Computed values

Crystal  Space group  Case  Method  Result
Mo₄MnSiB₂  No. 140  -  r²SCAN  atomic volume 12 Å^3/atom
YZr₂Ga₉  No. 123  -  r²SCAN  principal EFG component Vzz at the Y site 2.76 ×10²¹ V/m²; η of the EFG at Y 0.00; principal EFG component Vzz at the Zr site -1.68 ×10²¹ V/m²; η of the EFG at Zr 0.00; Zr quadrupolar coupling magnitude 7.14 MHz; max. NQR freq. (Zr) 2.14 MHz
C14H18O10S2  P-1  -  r²SCAN+rVV10  formation energy per atom -0.5 eV per atom
IrPtCu₂  No. 99  -  PBEsol  lowest zone-center optical phonon frequency (negative if imaginary) 108.5 cm-1; phonon contribution to the basal-plane electrical resistivity at 300 K 13.28 micro-ohm cm; phonon-limited resistivity along the c axis at 300 K 19.00 micro-ohm cm; total EPC strength λ 0.356; electron mean free path at 300 K 6.453 nm
FeRhIr₄  No. 47  -  r²SCAN  C11 579 GPa; C12 222 GPa; C13 146 GPa; C22 486 GPa; C23 231 GPa; C33 571 GPa
LaAgGa  No. 187  -  r²SCAN  modulus of rigidity 26.2 GPa; tensile modulus 69.2 GPa; Poisson's ratio 0.32; density ρ 7.30 g cm⁻³; B 60.9 GPa; universal anisotropy factor AU 0.97
MgBe₂As₂  No. 164  temperature: 300 K  r²SCAN  median free path of the heat carriers 23 nm; median group velocity of heat-carrying phonons 3.0 km/s; τ_median of heat-conducting phonons 7.8 ps
Al₄AsSb₃  No. 156  under uniaxial strain of +3% in the [0001] direction  PBEsol  atomic volume 28 Å^3/atom